First-principles data

crystal; space group; theory; remark; result
RbIF6; #166; PBEsol; doubtful: two programs disagree under PBEsol; "cell volume V (hexagonal axes) 437.3 Å³; number of atoms in the cell 24"
Na3Sr3GaP4; P63mc; r2SCAN; -; unit cell volume (22 atoms) 561.9 Å³
CsBr; R3m; r2SCAN; -; unit cell volume (hexagonal axes, 12 atoms) 584.4 Å³
InAlS2O; C2; MACE-MPA-0 (machine-learned potential); -; cell volume (Z = 4) 348.0 Å³
ZrMo2Se8; #164; LDA; -; "cell volume 286.1 Å³; number of atoms in the cell 11"
Mg5Pd4Sn; #123; PBEsol; -; "unit cell volume (10 atoms) 170.8 Å³; volume per atom 17.08 Å³"
CuInSiTe4; #82; r2SCAN; -; "volume of the conventional unit cell 443.5 Å³; number of atoms in the cell 14; volume per atom 31.68 Å³"
Y2Ni3PCl; #160; PBE; -; conventional cell volume (hexagonal axes, Z = 3) 370.5 Å³